r2SCAN+rVV10 run on trigonal Ga5AgBa7Se15 [P31c] finished: shortest Ga–Se bond length = 2.32 Å, shortest Ag–Se bond length = 2.62 Å, shortest Ba–Se bond length = 3.23 Å
HSE06 run on CuAlS2 [P1] finished: optical transition energy (median) = 7.389 eV